Calculated properties

crystal & space group & method & remark & result \\
\hline
Al$_{2}$TeS & P4/mmm & HSE06 & - & volume of the unit cell 84.55 Å³; number of formula units Z 1 \\
SrCaO$_{4}$ & C2/m & SevenNet-0+D3(BJ) (machine-learned potential) & - & volume of the unit cell 167.2 Å³; number of formula units Z 2 \\
Mg$_{3}$O$_{2}$Se & Cc & HSE06 & - & volume of the conventional unit cell (Z = 4) 369.0 Å³; volume per atom 15.38 Å³ \\
CeAc$_{2}$CrO$_{6}$ & Fm$\bar{3}$m & r2SCAN+U & - & cell volume (Z = 4) 592.4 Å³ \\
MgCdSSe & Pmn21 & HSE06 & - & unit cell volume 205.7 Å³; number of atoms in the cell 8 \\
Na2PbGeTe2Se2 & Fmm2 & PET-MAD-S 1.6 (machine-learned potential) & doubtful: it relaxed to a cell whose proportions differ from the given one's by over 8% & unit-cell volume 928.4 Å³; number of formula units Z 4 \\
In$_{5}$GaAs$_{2}$P$_{4}$ & P1 & PBEsol & - & unit cell volume (Z = 1) 303.5 Å³ \\
NbTi$_{2}$Se$_{6}$ & C2/m & rVV10 & - & conventional cell volume 416.7 Å³; number of atoms in the cell 18; volume per atom 23.15 Å³ \\
HfNiP & P$\bar{6}$m2 & r²SCAN & - & conventional cell volume 42.99 Å³; number of atoms in the cell 3 \\
Cu$_{6}$SnGa & Pmm2 & PBEsol & - & unit cell volume 103.6 Å³; number of formula units Z 1 \\
LiRhTe2 & P-3m1 & r²SCAN & - & volume of the unit cell 87.58 Å³; number of formula units Z 1; volume per atom 21.90 Å³ \\
WSn$_{2}$ & P6$_{4}$22 & PBEsol & - & unit-cell volume (Z = 3) 172.3 Å³ \\
CdS (cadmium sulfide) & P$\bar{6}$m2 & PBE+D3(BJ) & - & volume of the unit cell 41.27 Å³; number of atoms in the cell 2 \\
MgLaIr$_{2}$Ge$_{2}$ & P$\bar{3}$m1 & r²SCAN & - & cell volume V (6 atoms) 114.2 Å³; volume per atom 19.03 Å³ \\
ordered K$_{0.25}$Na$_{0.75}$InTe$_{2}$ & P422 & PBEsol & - & volume of the unit cell 493.7 Å³; number of atoms in the cell 16 \\
Sr$_{2}$IrPt$_{3}$In$_{4}$ & P$\bar{4}$m2 & r2SCAN+D3(BJ)+SOC & - & unit-cell volume (10 atoms) 225.6 Å³ \\
AgAu4In & C2 & SevenNet-l3i5 (machine-learned potential) & - & unit cell volume (Z = 2) 225.1 Å³; volume per atom 18.76 Å³ \\
NaCaBi & P6$_{3}$/mmc & PBE & - & volume of the unit cell 182.9 Å³; number of formula units Z 2; volume per atom 30.48 Å³ \\
Ti$_{3}$NbIn$_{2}$N$_{2}$ & P3m1 & r²SCAN & - & unit cell volume 116.6 Å³; number of atoms in the cell 8; volume per atom 14.58 Å³ \\
Sr$_{2}$GaSbO$_{6}$ & P2$_{1}$/m & r²SCAN & - & cell volume V (Z = 2) 246.2 Å³ \\
rutile-type chromium dioxide & - & HSE06 & - & conventional cell volume 55.74 Å³; number of formula units Z 2 \\
TaW$_{2}$Co$_{8}$Ni & Pmm2 & PBE & - & volume of the conventional unit cell 141.6 Å³; number of formula units Z 1 \\
MgCdZn2O4 & P4/mmm & PBE+D3 & - & unit cell volume (8 atoms) 86.78 Å³ \\
RbK₂Y₃Pt₁₂ & P3̄m1 & r²SCAN & - & conventional cell volume 700.2 Å³; number of formula units Z 2; volume per atom 19.45 Å³ \\
La$_{3}$CoSn$_{3}$ & C2/m & r²SCAN & - & unit cell volume (28 atoms) 808.4 Å³; volume per atom 28.87 Å³ \\
yavapaiite-type BaGeP2O8 & C2/m & CHGNet 0.3.0 (machine-learned potential) & - & unit cell volume (24 atoms) 327.2 Å³; volume per atom 13.63 Å³ \\
Mn$_{3}$Pt & Pm$\bar{3}$m & r2SCAN+rVV10 & not the ground state; doubtful & volume of the unit cell (Z = 1) 60.16 Å³ \\
V$_{2}$GaC & R$\bar{3}$m & PBEsol & - & cell volume V (hexagonal axes) 140.5 Å³; number of atoms in the cell 12; volume per atom 11.71 Å³ \\
CaPbTeBr$_{2}$ & P2/m & optB88-vdW & - & cell volume V (10 atoms) 344.9 Å³ \\
NaTl$_{2}$NpCl$_{6}$ & C2/m & r2SCAN+U & - & volume of the unit cell (20 atoms) 609.4 Å³ \\
NaHS & P4/nmm & PBE & - & cell volume 133.0 Å³; number of atoms in the cell 6 \\
Rb4HI2Cl & P2/m & r2SCAN+rVV10 & - & volume of the unit cell (8 atoms) 317.8 Å³ \\